crystal & space group & theory & remark & Pugh's ductility index (B/G) & speed of sound (longitudinal) [km s⁻¹] & shear-wave speed c_s [km s⁻¹] & average sound velocity [km s⁻¹] & Debye temperature (Θ_D) [K] & glass limit of κ_lat [W/(m·K)] \\
\hline
Al1 B1 Pt3 & R3̄c, #167 & r2SCAN & metallic, and in good metals electrons carry most of the heat & 4.00 & 4.44 & 1.92 & 2.17 & 270 & 0.81 \\
B2 Ir1 Ni3 & C2/m, #12 & r2SCAN & metallic, and in good metals electrons carry most of the heat & 3.43 & 5.54 & 2.54 & 2.86 & 395 & 1.3 \\
B4 La1 W1 & Pbam, #55 & r2SCAN & - & 1.14 & 7.08 & 4.50 & 4.95 & 651 & 1.7 \\
Ag1 Cu2 Mn1 S4 & I4̄2m, #121 & r2SCAN & metallic, and in good metals electrons carry most of the heat & 4.88 & 4.47 & 1.79 & 2.03 & 227 & 0.63 \\
Ge2 Pt3 Si2 & C2/m, #12 & r2SCAN & metallic, and in good metals electrons carry most of the heat & 2.51 & 4.62 & 2.36 & 2.64 & 309 & 0.80 \\
Cu3 Ga4 Se8 & P4̄, #81 & r2SCAN & metallic, and in good metals electrons carry most of the heat & 2.21 & 4.07 & 2.16 & 2.42 & 254 & 0.58 \\
Sc4Ni2Pd & R-3m & r2SCAN & metallic, and in good metals electrons carry most of the heat & 2.56 & 5.18 & 2.62 & 2.94 & 334 & 0.84 \\
In2 Pt1 Sc1 & Cmcm, #63 & r2SCAN & metallic, and in good metals electrons carry most of the heat & 3.24 & 4.03 & 1.89 & 2.12 & 230 & 0.58 \\
Ru1 Zr5 & C2/m, #12 & r2SCAN & metallic, and in good metals electrons carry most of the heat & 2.10 & 4.81 & 2.60 & 2.90 & 312 & 0.73 \\
C₇H₁₄Cl₂N₄O₂Zn & P1̄, #2 & r2SCAN+rVV10 & - & 2.26 & 3.22 & 1.70 & 1.90 & 263 & 0.79 \\
Al2 Sn1 Ti3 & Cmmm, #65 & r2SCAN & metallic, and in good metals electrons carry most of the heat & 1.48 & 6.48 & 3.87 & 4.28 & 495 & 1.2 \\
nickel(II) metavanadate & C2/m, #12 & r2SCAN+U & - & 1.60 & 5.24 & 3.06 & 3.39 & 454 & 1.3 \\
cubic caesium manganese chloride & - & r2SCAN+U+rVV10 & - & 1.73 & 4.25 & 2.43 & 2.70 & 269 & 0.57 \\
Y12Cu6In & Im-3 & r2SCAN & metallic, and in good metals electrons carry most of the heat & 1.91 & 4.31 & 2.39 & 2.66 & 270 & 0.58 \\
As4 Hf2 Ni3 Pd1 Ti1 & Pm, #6 & r2SCAN & metallic, and in good metals electrons carry most of the heat & 2.08 & 5.04 & 2.73 & 3.05 & 362 & 0.93 \\
pyrochlore LHO & Fd3̄m, #227 & r2SCAN & - & 1.85 & 6.17 & 3.45 & 3.84 & 473 & 1.2 \\
trimagnesium dinitride & R3̄c, #167 & r2SCAN & - & 1.42 & 9.17 & 5.53 & 6.11 & 796 & 2.2 \\
Ca1 Ga2 Sc1 & P4/mmm, #123 & r2SCAN & metallic, and in good metals electrons carry most of the heat & 1.96 & 4.69 & 2.58 & 2.88 & 309 & 0.71 \\
Ca1 Cu4 P2 & R3̄m, #166 & r2SCAN & metallic, and in good metals electrons carry most of the heat & 2.84 & 5.10 & 2.49 & 2.80 & 340 & 0.93 \\
Ba3 Ga2 Sb4 & C2/c, #15 & r2SCAN+rVV10 & - & 2.18 & 3.24 & 1.73 & 1.93 & 175 & 0.34 \\
Zn(H₂PO₄)₂·2H₂O & P2₁/c, #14 & r2SCAN+rVV10 & - & 2.09 & 5.74 & 3.10 & 3.46 & 501 & 1.6 \\
N4 Ta1 Zr3 & R3̄m, #166 & r2SCAN & metallic, and in good metals electrons carry most of the heat & 1.76 & 7.40 & 4.21 & 4.68 & 614 & 1.7 \\
PdPt9Cu2 & P4/mmm & r2SCAN & metallic, and in good metals electrons carry most of the heat & 3.14 & 4.34 & 2.05 & 2.31 & 281 & 0.78 \\
Ir2 Nb1 & I4₁/amd, #141 & r2SCAN & metallic, and in good metals electrons carry most of the heat & 2.10 & 5.40 & 2.91 & 3.25 & 390 & 1.0 \\